Computed values

| Formula | Space group | System | Method | Remark | Result |
|---|---|---|---|---|---|
| monoclinic SbNO | Cc | - | BEEF-vdW | - | calculated lowest direct band-gap energy E_dir 1.562 eV |
| monoclinic BaSb2Se4 | P2_1/c | Te substitutional on Sb, crystallographic site 4e at (0.01, 0.51, 0.36), synthesis conditions most favoring the defect | r2SCAN+rVV10 with HSE06 band edges | - | E_f(q = +1, EF = E_VBM) -0.38 eV; E_f(q = -1, EF = E_VBM) 1.43 eV |
| A-site-ordered spinel LiInCr4S8 | - | - | r²SCAN | - | cell volume per atom 18.9 Å^3/atom |
| Pd4InAl3 | R-3m | - | r²SCAN | - | intraband plasma frequency 7.47 eV; rms Fermi velocity ⟨v_F²⟩^(1/2) 10.3 ×10⁵ m/s; λ × ρ0 9.29 ×10⁻¹⁶ Ω m²; minimum unscreened plasma frequency 7.08 eV; maximum Drude plasma frequency 7.66 eV; resistivity scaling figure of merit ρλ for the best axis 8.95 ×10⁻¹⁶ Ω m² |
| trigonal In2Al4N3As3 | P3m1 | - | PET-OMat-S (machine-learned potential) | - | formation enthalpy -0.29 eV/atom |
| tetragonal HfCo2SiB | I4mm | - | r²SCAN | - | total DOS at the Fermi energy calculated with SOC 0.47 per eV per atom; cohesive energy with SOC 5.85 eV/atom |
| Pt3Te8 | R-3 | - | r2SCAN+rVV10 | - | intraband plasma frequency 3.91 eV; rms Fermi velocity ⟨v_F²⟩^(1/2) 5.42 ×10⁵ m/s; λ × ρ0 18.7 ×10⁻¹⁶ Ω m²; minimum unscreened plasma frequency 3.55 eV; maximum Drude plasma frequency 4.54 eV; resistivity scaling figure of merit ρλ for the best axis 14.0 ×10⁻¹⁶ Ω m² |
| tetragonal ErRu2P2 | I4/mmm | - | r²SCAN | - | average Bader volume of Er 14.6 Å³; average Bader volume of Ru 15.9 Å³; average Bader volume of P 15.0 Å³ |
| orthorhombic Sc3Ti2GaCo6 | Immm | - | r²SCAN | doubtful | cell volume per atom 13.9 Å^3/atom |
| monoclinic PdAg4 | C2/m | - | r²SCAN | - | colour parameter L* 81; a* value 4; CIELAB b* (+ yellow, − blue) 1; C*ab 4 |
| cubic Yb3GaC | Pm-3m | - | r²SCAN | - | absolute local spin moment on Yb including SOC 0.30 μB; absolute local spin moment on Ga including SOC 0.21 μB; absolute local spin moment on C including SOC 0.10 μB; net spin magnetisation including spin-orbit coupling 1.49 μB per formula unit |
| HgAs2 | C2/m | - | r2SCAN+rVV10 | - | calculated VBM–CBM gap 0.00 eV |
| orthorhombic Y2NpO6 | Immm | - | r2SCAN+rVV10 | the magnetic order is undecided | magnetic moment per atom 0.11 μ_B/atom |
| tetragonal LaCuSb2 | P4/nmm | - | r2SCAN+rVV10 | - | imaginary part of the dielectric constant due to interband transitions at 0.5 eV 21; imaginary part of the dielectric constant due to interband transitions at 0.75 eV 23; imaginary part of the dielectric constant due to interband transitions at 1 eV 12; imaginary part of the dielectric constant due to interband transitions at 1.25 eV 9.7; imaginary part of the dielectric constant due to interband transitions at 1.5 eV 13; imaginary part of the dielectric constant due to interband transitions at 2 eV 14 |
| trigonal NiAlIrO6 | P-31c | - | r2SCAN+U | - | C11 339 GPa; C12 131 GPa; C13 89.6 GPa; C33 204 GPa; C44 84.5 GPa; C15 -10.9 GPa |
| rhombohedral Ba6Os2ON6 | R-3 | (10-11)-oriented surface, outermost layer N, subsurface Ba and OsN | r²SCAN | - | μ_loc (topmost Os atoms) 0.20 μB |
| trigonal Pt3Al5Ge | P3m1 | - | r²SCAN | - | theoretical density 8.53 g/cc; energy relative to competing phases 47 meV per atom; cohesive energy 5.20 eV/atom; DOS(EF) 0.34 per eV per atom |
| triclinic BaSb2F12 | P-1 | - | HSE | - | calculated VBM–CBM gap 7.38 eV |
| orthorhombic Ba4PCl5 | Immm | - | r2SCAN+rVV10 | - | electron effective mass along a 0.35 mₑ; electron effective mass along b 0.39 mₑ |
| tetragonal AgIn5Ga4 | P4/mmm | - | r²SCAN | - | imaginary part of the dielectric constant due to interband transitions at 0.5 eV 217; imaginary part of the dielectric constant due to interband transitions at 0.75 eV 91; imaginary part of the dielectric constant due to interband transitions at 1 eV 66; imaginary part of the dielectric constant due to interband transitions at 1.25 eV 44; imaginary part of the dielectric constant due to interband transitions at 1.5 eV 40; imaginary part of the dielectric constant due to interband transitions at 2 eV 17 |
| orthorhombic CaAgAs | Pnma | - | r²SCAN | - | distance to the convex hull 14 meV per atom; cohesive energy 3.50 eV/atom; theoretical density 5.75 g/cc |
| monoclinic Mn3O4 | C2/m | - | HSE | - | calculated min. direct gap 2.43 eV |
| TiPt2S3Se3 | R3 | on the lattice of TiSn2S3Se3 | HSE | - | calculated lowest direct band-gap energy E_dir 1.686 eV |
| orthorhombic CsKPdCl4 | Pmmm | - | r²SCAN | - | formation enthalpy -1.64 eV/atom |